Simulation summary

Formula; Symmetry; System; Theory; Result
CsCuS4; P212121; Br on S's site, site 4a at 0.18 0.9 0.1, in the growth that favours it most; r2SCAN+rVV10 with HSE06 band edges; "formation energy with Fermi level at valence band top (charge +1) 0.60 eV; formation energy with Fermi level at valence band top (charge 0) 1.21 eV; formation energy with Fermi level at valence band top (charge -1) 2.56 eV"
P2/c MgWO4(11-1) on P-4m2 HgCdTe2(001) [zincblende (100)]; -; -; r2SCAN+rVV10; "work of separation 0.330 J/m²; shortest distance across 2.65 Å; interface dipole 0.161 eV"
anti-Ruddlesden–Popper Ca4As2O; I4/mmm; -; PBEsol, on the structure from r2SCANh, of the electrons alone, at long wavelengths; "refractive index in PBEsol 2.857; birefringence in PBEsol 0.143"
KCuF6; R-3, rhombohedral; -; DFT (PBEsol); formation energy -1.44 eV/atom